According to DFT-HSE06, AgF [P6₃/mmc] (+2.4% biaxial strain in the (0001) plane) (remark: doubtful: it relaxed to a cell whose proportions differ from the given one's by over 8%) has a lowest q = 0 optical phonon frequency ν_opt (minus sign if imaginary) of 58.58 cm-1. At the DFT-PBEsol level, ordered SnSi₁.₅Ge₀.₅C₂ [R3m] shows a lowest q = 0 optical phonon frequency ν_opt (minus sign if imaginary) of 63.95 cm-1. At the EAM (force field) level, CoNiAgAl [Pmm2] shows a lowest q = 0 optical phonon frequency ν_opt (minus sign if imaginary) of 85.22 cm-1. According to PET-OMat-S (machine-learned potential), ordered Cd₀.₄Hg₀.₄Zn₀.₂Te [R3m] has a lowest q = 0 optical phonon frequency ν_opt (minus sign if imaginary) of 19.46 cm-1, an orientation-averaged phonon thermal conductivity at 300 K of 1.347 W/(m·K), a κL perpendicular to c at 300 K of 1.476 W/(m·K), a lattice contribution to the c-axis thermal conductivity at 300 K of 1.090 W/(m·K) and an orientation-averaged phonon thermal conductivity at 300 K for isotopically pure material of 1.355 W/(m·K). According to DFT-PBEsol, tetragonal SrHfO3 [I4/mcm] (+3% biaxial strain in the (001) plane, other dimensions held) has a lowest q = 0 optical phonon frequency ν_opt (minus sign if imaginary) of -96.68 cm-1, a one-third of the trace of the high-frequency dielectric tensor of 4.468, a polarization-averaged long-wavelength refractive index of 2.114 and an optical birefringence (extraordinary minus ordinary) of 0.030. At the DFT-r2SCAN level, In₄AlPBi₄ [I4̄m2] shows a lowest q = 0 optical phonon frequency ν_opt (minus sign if imaginary) of 24.25 cm-1. According to DFT-r2SCAN, YSc6AlN8 [Cmmm] has a lowest q = 0 optical phonon frequency ν_opt (minus sign if imaginary) of 125.1 cm-1. According to DFT-PBEsol, ScCuIn [P6₃/mmc] has a lowest q = 0 optical phonon frequency ν_opt (minus sign if imaginary) of 38.48 cm-1. At the r²SCAN+D3(BJ) level, Se₂Cl [C2/m] shows a lowest q = 0 optical phonon frequency ν_opt (minus sign if imaginary) of -57.60 cm-1. According to DFT-HSE06, SrBi2O6 [P-31m] (+4.5% biaxial strain in the (10-10) plane, other dimensions held) has a lowest q = 0 optical phonon frequency ν_opt (minus sign if imaginary) of 66.94 cm-1. At the DFT-r2SCAN level, ordered In₀.₆Ga₀.₄Bi [R3m] shows a lowest q = 0 optical phonon frequency ν_opt (minus sign if imaginary) of 19.89 cm-1. At the DFT-PBEsol level, Na₂HgSiS₃Se [Cm] shows a lowest q = 0 optical phonon frequency ν_opt (minus sign if imaginary) of 47.09 cm-1, a one-third of the trace of the high-frequency dielectric tensor of 5.811 and a polarization-averaged long-wavelength refractive index of 2.410. According to DFT-HSE06, Li₂AlCoO₄ [P2/m] has a lowest q = 0 optical phonon frequency ν_opt (minus sign if imaginary) of 235.5 cm-1. At the EAM (force field) level, W [Pm3̄n] (+2.4% biaxial strain in the (110) plane) shows a lowest q = 0 optical phonon frequency ν_opt (minus sign if imaginary) of 89.52 cm-1. At the optPBE-vdW level, YZnP [P6̄m2] shows a lowest q = 0 optical phonon frequency ν_opt (minus sign if imaginary) of -27.22 cm-1. According to DFT-HSE06, La₃RuZn₂ [P4/mmm] has a lowest q = 0 optical phonon frequency ν_opt (minus sign if imaginary) of 48.99 cm-1. According to DFT-r2SCAN, ordered Sr₀.₂₅Ca₀.₇₅Ge [Cm] has a lowest q = 0 optical phonon frequency ν_opt (minus sign if imaginary) of 86.93 cm-1. At the GFN1-xTB (tight binding) level, ramsdellite TiO₂ [Pnma] (at 10 GPa) shows a lowest q = 0 optical phonon frequency ν_opt (minus sign if imaginary) of 98.63 cm-1. At the DFT-HSE06 level, HfSe [P6₃/mmc] (on the lattice of TiSe) shows a lowest q = 0 optical phonon frequency ν_opt (minus sign if imaginary) of 160.1 cm-1. At the HSE06+D3(BJ) level, TiNBr [R3̄m] (-3% uniaxial strain along [11-20]) shows a lowest q = 0 optical phonon frequency ν_opt (minus sign if imaginary) of 86.01 cm-1. At the DFT-r2SCAN level, RbIrSe2 [R-3m] shows a lowest q = 0 optical phonon frequency ν_opt (minus sign if imaginary) of 72.03 cm-1, an orientation-averaged phonon thermal conductivity at 300 K of 6.591 W/(m·K), a κL perpendicular to c at 300 K of 8.655 W/(m·K) and an orientation-averaged phonon thermal conductivity at 300 K for isotopically pure material of 6.777 W/(m·K). According to DFT-PBEsol, Ru₃ZnAl₄ [Pmmm] has a lowest q = 0 optical phonon frequency ν_opt (minus sign if imaginary) of 92.53 cm-1, a dimensionless electron–phonon coupling λel-ph of 0.259 and a conduction-electron mean free path at 300 K of 14.16 nm. According to vdW-DF3-opt1, Se [Cmcm] has a lowest q = 0 optical phonon frequency ν_opt (minus sign if imaginary) of 30.27 cm-1. At the r²SCAN+D3(BJ) level, Al2AsPSe8 [P1] (on the lattice of Sc2AsPSe8) shows a lowest q = 0 optical phonon frequency ν_opt (minus sign if imaginary) of 35.03 cm-1. According to DFT-PBEsol, Cu₂HgGeS₂Te₂ [Fmm2] (-1.6% biaxial strain in the (010) plane) has a lowest q = 0 optical phonon frequency ν_opt (minus sign if imaginary) of 26.46 cm-1. According to PET-OMAD-S (machine-learned potential), Sr2SnTe3 [Immm] has a lowest q = 0 optical phonon frequency ν_opt (minus sign if imaginary) of -43.24 cm-1. According to DFT-PBEsol, Al₄N₃P [P3m1] (at 3 GPa) has a lowest q = 0 optical phonon frequency ν_opt (minus sign if imaginary) of 94.69 cm-1. According to DFT-r2SCAN, ordered Sc₀.₅In₀.₂₅Al₀.₂₅N [R3̄m] (+0.75% biaxial strain in the (0001) plane) has a lowest q = 0 optical phonon frequency ν_opt (minus sign if imaginary) of 119.5 cm-1, an orientation-averaged phonon thermal conductivity at 300 K of 7.652 W/(m·K), a κL perpendicular to c at 300 K of 8.711 W/(m·K), a lattice contribution to the c-axis thermal conductivity at 300 K of 5.534 W/(m·K) and an orientation-averaged phonon thermal conductivity at 300 K for isotopically pure material of 7.657 W/(m·K). According to PET-OMat-S (machine-learned potential), SrCa₂F₆ [P3̄1m] (+1.6% biaxial strain in the (0001) plane, other dimensions held) has a lowest q = 0 optical phonon frequency ν_opt (minus sign if imaginary) of 96.49 cm-1. According to DFT-HSE06, ScCuMnGe2 [I-4m2] (remark: doubtful) has a lowest q = 0 optical phonon frequency ν_opt (minus sign if imaginary) of 94.29 cm-1. At the DFT-HSE06 level, ordered CdS₀.₂₅Se₀.₇₅ [Pm] (-0.8% biaxial strain in the (001) plane) shows a lowest q = 0 optical phonon frequency ν_opt (minus sign if imaginary) of 36.30 cm-1. According to DFT-PBEsol, BaSiO₃ [R3̄m] (+2.4% biaxial strain in the (11-20) plane) has a lowest q = 0 optical phonon frequency ν_opt (minus sign if imaginary) of -111.9 cm-1, a one-third of the trace of the high-frequency dielectric tensor of 3.977 and a polarization-averaged long-wavelength refractive index of 1.994. When unstrained BaSiO3 (P212121) is measured, the refractive index is 1.67.